[r²SCAN+rVV10] FeCo3Ge (space group Cmcm): bulk elastic modulus = 199 GPa
[PET-OMAD-S (machine-learned potential)] VWGe (space group P-62m): bulk elastic modulus = 216 GPa